Crystal; Symmetry; System; Method; Remark; Result
Cu4TiTeS3; Cm; -; PBEsol; -; electron effective mass m* 0.65 m_0
Pt3Sn2Pb; R32; -; LDA; -; density of electronic states g(E) within roughly 0.4 eV on either side of the Fermi level 0.399 states/eV per atom
InBO2; P41; -; r2SCAN; -; "ΔE_hull 76 meV atom⁻¹; cohesive energy 5.50 eV/atom; calculated density 4.30 g/cm^3"
SrZn2N2; P-3m1; calculated at 300 K; r2SCAN; -; "median phonon mean free path for heat conduction 31 nm; median velocity of the phonons responsible for heat conduction 3.3 km/s; τ_median of heat-conducting phonons 7.8 ps"
manganese metavanadate; P4_2/mnm; -; r²SCAN+U, with HSE06's ε∞; -; "highest Γ-point phonon frequency including LO–TO splitting 793 cm⁻¹; maximum principal refractive index n_max 2.98"
CaCrO4(101)/SrBi2O4(100) heterostructure; -; -; r²SCAN+rVV10 with HSE06 band edges; -; "VBO (film − the substrate) -1.53 eV; CBO (film − the substrate) -1.50 eV"
Y3BiO3; C2/m; Zr on Y's site, site 4i at 0.13 0 0.9; r²SCAN with HSE06 band edges; further charges may be stable; "zero-phonon line (ZPL) for hole capture at q = -3 0.36 eV; lattice relaxation energy for hole capture by the -3 charge state 0.21 eV; mean phonon energy ħω for hole capture at q = -3 19 meV; classical barrier for nonradiative hole capture in charge state -3 0.02 eV"
HgZn5S3Se3; Pm; neutral Se-site vacancy (V_{Se}) (site 2 of 3), 24-atom supercell, referenced to the pure elements; PBEsol; -; defect formation energy 3.6 eV
CaNiIO6; P312; -; r2SCAN; -; "ΔE_hull 0.0 meV atom⁻¹; cohesive energy 4.09 eV/atom; calculated density 4.80 g/cm^3; E_form (SOC) -1.299 eV/atom"
Co3FeS8; R-3; -; r2SCAN; -; "ρ × λ (worst axis) 37.2 ×10⁻¹⁶ Ω m²; current spin polarization 100 %"
PuHCl5; C2/c; -; r²SCAN+rVV10; -; "ΔE_hull 81 meV atom⁻¹; cohesive energy 3.44 eV/atom; calculated density 3.92 g/cm^3; E_form (SOC) -1.653 eV/atom"
Mg2SeS; R-3m; interstitial Mg (Mg_{i}), optimal growth conditions for forming the defect; r²SCAN with HSE06 band edges; further charges may be stable; defect formation energy with E_F halfway between the VBM and CBM 1.78 eV
Au2Ga2SiO4; Cm; NM calculation; r2SCAN; -; calculated direct gap E_g^dir 1.88 eV
CrB-type niobium monoboride; -; -; r2SCAN; -; "plasma frequency ω_p 4.9 eV; Fermi velocity v_F (rms) 0.68 ×10⁶ m/s; ω_log 35 meV; root-mean-square phonon energy ħω_2 weighted by electron–phonon coupling 43 meV; λ⟨ω²⟩ 480 meV²; phonon energy ħω where cumulative λ(ω) reaches λ/2 30 meV"
CaCo4In6; I-42m; -; r2SCAN; -; volume 20 A^3/atom
Mn3CuPo4; P-42m; -; r²SCAN with spin-orbit coupling, self-consistent; -; "magnetic anisotropy energy density K calculated self-consistently with r²SCAN 5.73 MJ/m³; MCA energy per magnetic atom calculated self-consistently with r²SCAN 2.908 meV"